Calculated properties

r²SCAN+rVV10 run on Ge₁₅Te₇₀Se₁₅ glass (remark: a learned potential made the glass) finished: density (d) = 5.277 g cm⁻³, elastic modulus (E) = 18.406 GPa, mean coordination number (MCN) = 2.413, average distance between bonded atoms = 2.670 Å, per-atom formation energy = 0.040 eV per atom
r²SCAN run on Nb1 Rh2 Sn1 (I4/mmm), 119Sn nuclear gamma resonance (NGR) spectrum finished: Sn Mössbauer shift δ (w.r.t. CaSnO₃ or SnO₂) = 1.32 mm/s, ΔE_Q(Sn) = -0.81 mm/s, Sn-site V_zz = 9.77 ×10²¹ V/m², EFG asymmetry (Sn) = 0.00
r²SCAN run on CaMg5P4 (P-3m1) finished: Pugh's ratio B/G = 1.74, speed of sound (longitudinal) = 6.96 km s⁻¹, speed of sound (transverse waves) = 3.97 km s⁻¹, average speed of sound = 4.42 km s⁻¹, Debye temperature = 481 K, κ_min = 1.1 W/m-K
r²SCAN+SOC run on Al3 Ba1 Cu1 (I4mm) finished: average DOS within approximately ±0.2 eV of the Fermi level = 0.419 states/eV per atom
SevenNet-0 (machine-learned potential) run on Nb9 Ni2 Pt16 (C2/m), mid pair finished: pairwise interaction energy ΔE_int (positive = repulsive) = -0.022 eV
r²SCAN run on Ca1 Hf1 O8 P2 (P3̄m1) finished: mean atomic volume = 13 Å3/atom
r²SCAN+rVV10 run on Sc4 Sn1 Te3 (I4/mmm) finished: average imaginary part of the interband relative permittivity (800–2500 nm) = 8.5
r²SCAN+SOC run on Ag1 Nb1 O7 Se2 (Cmcm), hole carriers (remark: The holes are so heavy that they may hop rather than move in bands, which the calculation assumes) finished: Seebeck coefficient (1e+18 cm⁻³ doping, 900 K) = 783 μV/K, Seebeck coefficient (1e+19 cm⁻³ doping, 900 K) = 594 μV/K, Seebeck coefficient (1e+20 cm⁻³ doping, 900 K) = 395 μV/K, Seebeck coefficient (1e+21 cm⁻³ doping, 900 K) = 193 μV/K
r²SCAN run on Pd7SnP2 (I4/mmm) finished: Bader partial charge averaged over Pd sites = -0.12 e, Bader partial charge averaged over Sn sites = 0.80 e, Bader partial charge averaged over P sites = 0.01 e
GGA-PBEsol run on lanthanum sulfofluoride (P6̄m2) finished: lowest Γ-point phonon frequency excluding acoustic modes (imaginary reported as negative) = 137.4 cm⁻¹, isotropic average of the lattice thermal conductivity tensor at 300 K = 6.742 W/m-K, lattice thermal conductivity perpendicular to the c axis at 300 K = 6.805 W/m-K, κ_ph ∥ c at 300 K = 6.616 W/m-K, isotopically pure lattice thermal conductivity κ_pure at 300 K, averaged over x, y and z = 6.749 W/m-K
HSE run on CrB-type yttrium monosilicide (Cmcm) finished: lowest Γ-point phonon frequency excluding acoustic modes (imaginary reported as negative) = 154.8 cm⁻¹
HSE run on AlPO4 (I-4) finished: calculated energy gap = 7.6 eV; vs measured: AlPO4 (phase not stated): optical gap = 8.1 eV